First-principles data

Compound & Space group & Theory & Remark & Result \\
\hline
A15 niobium stannide & - & PET-OMat-S (machine-learned potential) & - & cell volume 151.4 Å³; number of formula units Z 2; volume per atom 18.93 Å³ \\
Ag2AuAsTe4 & P2/m & r2SCAN+rVV10 & - & cell volume 201.7 Å³; number of atoms in the cell 8 \\
CuAlCl4 & I-4 & DFT (PBEsol) & - & cell volume 295.7 Å³; number of atoms in the cell 12 \\
Zr2AlSiGe & Imm2 & DFT (PBEsol) & - & cell volume 173.4 Å³; number of atoms in the cell 10 \\
MgCd$_{2}$Zn$_{2}$Te$_{5}$ & Imm2, orthorhombic & PET-OMat-S (machine-learned potential) & - & cell volume 663.3 Å³; number of formula units Z 2 \\
MgAg2GeSe4 & I-42m & DFT (PBEsol) & - & cell volume 404.8 Å³; number of atoms in the cell 16 \\
CuAu2 & I4/mmm & DFT (PBEsol) & - & cell volume (6 atoms) 90.96 Å³ \\
pyrochlore thulium dititanate & - & HSE06 hybrid DFT & - & cell volume 994.4 Å³; number of atoms in the cell 88 \\
ScNbN2Cl2 & P-6m2 & MACE-MPA-0 (machine-learned potential) & - & cell volume (Z = 1) 107.7 Å³ \\
Na3P11 & Pbcn & r2SCAN meta-GGA & - & cell volume (56 atoms) 1286 Å³ \\
TiIrCo4 & F-43m & PET-OMat-S (machine-learned potential) & - & cell volume (Z = 4) 293.7 Å³ \\
PbHgSe$_{2}$ & I-42d, tetragonal & r2SCAN meta-GGA & - & cell volume 552.5 Å³; number of formula units Z 4 \\
trigonal Se & P3221 & MACE-MPA-0+D3(BJ) (machine-learned potential) & doubtful: it relaxed to a cell whose proportions differ from the given one's by over 8% & cell volume (3 atoms) 86.16 Å³; volume per atom 28.72 Å³ \\
brookite titanium(IV) oxide & - & r2SCANh & - & cell volume 254.9 Å³; number of formula units Z 8 \\
YHfZr2 & P4/mmm & r2SCAN meta-GGA & - & cell volume 99.23 Å³; number of formula units Z 1 \\
NbTi$_{3}$O$_{8}$ & C2/m, monoclinic & DFT (PBE) & - & cell volume 265.1 Å³; number of formula units Z 2 \\